Simulation summary

[SCAN] monoclinic ordered HfSi0.25Ge0.75 in Pm, monoclinic (remark: doubtful: it includes the strain energy of another functional's geometry): energy relative to the composition-weighted average of HfSi and HfGe in their Pnma forms = 5.196 meV per atom